Computed values

Heusler SnPd2Sc
functional: PBEsol
lowest optical phonon at the zone centre (negative if imaginary): 79.53 cm⁻¹
mean linear thermal expansion coefficient at 300 K: 15.05 10⁻⁶/K
mean Grüneisen parameter at 300 K: 2.723
heat capacity at constant pressure at 300 K: 101.04 J/(mol K)
entropy at 298.15 K: 166.92 J/(mol K)

antifluorite Mg2Ge (Fm-3m), at 4.5 GPa
functional: PBEsol
lowest optical phonon at the zone centre (negative if imaginary): 244.7 cm⁻¹
mean linear thermal expansion coefficient at 300 K: 11.34 10⁻⁶/K
mean Grüneisen parameter at 300 K: 1.268
heat capacity at constant pressure at 300 K: 69.09 J/(mol K)
entropy at 298.15 K: 82.56 J/(mol K)
measured: Mg2Ge (Fm-3m) at ambient pressure: linear thermal expansion coefficient = 15 10⁻⁶/K (300 K), Grüneisen parameter = 1.38 (high-temperature value, thermal expansion), heat capacity = 16.62 cal/(mol K) (298 K), standard entropy = 20.67 cal/(mol K) (298 K)

defect chalcopyrite Al2ZnSe4
functional: PBEsol
lowest optical phonon at the zone centre (negative if imaginary): 79.68 cm⁻¹
mean linear thermal expansion coefficient at 300 K: 8.074 10⁻⁶/K
mean Grüneisen parameter at 300 K: 0.644
heat capacity at constant pressure at 300 K: 160.44 J/(mol K)
entropy at 298.15 K: 230.30 J/(mol K)

InBP2 (P3m1)
functional: PBEsol
lowest optical phonon at the zone centre (negative if imaginary): 69.50 cm⁻¹
mean linear thermal expansion coefficient at 300 K: 3.642 10⁻⁶/K
thermal expansion coefficient across the c axis at 300 K: 3.036 10⁻⁶/K
thermal expansion coefficient along the c axis at 300 K: 4.855 10⁻⁶/K
mean Grüneisen parameter at 300 K: 0.473
heat capacity at constant pressure at 300 K: 82.28 J/(mol K)

Li4WO5 (Cc)
functional: r2SCAN+U, harmonic, at constant volume
harmonic heat capacity at 298 K by r2SCAN+U: 183 J/(mol K)

Na (Im-3m)
functional: LDA
remark: doubtful
mean linear thermal expansion coefficient at 300 K: 48.97 10⁻⁶/K
mean Grüneisen parameter at 300 K: 1.086
heat capacity at constant pressure at 300 K: 26.00 J/(mol K)
entropy at 298.15 K: 47.83 J/(mol K)
measured: linear thermal expansion coefficient = 71 10⁻⁶/K (253 to 373 K), Grüneisen parameter = 1.25 (293 K, from expansion), heat capacity = 28 J/(mol K) (273 to 373 K, mean over 0 to 100 C), standard entropy = 51.3 J/(mol K) (bcc, 298 K)

Ti2ZrC3 (I4/mmm)
functional: PBEsol
lowest optical phonon at the zone centre (negative if imaginary): 206.7 cm⁻¹
mean linear thermal expansion coefficient at 300 K: 5.931 10⁻⁶/K
mean Grüneisen parameter at 300 K: 1.606
heat capacity at constant pressure at 300 K: 109.26 J/(mol K)
entropy at 298.15 K: 87.66 J/(mol K)

Li3Br2Cl (P-3m1)
functional: r2SCAN, quasi-harmonic to first order, at constant pressure
heat capacity at constant pressure at 300 K by r2SCAN: 157.8 J/(mol K)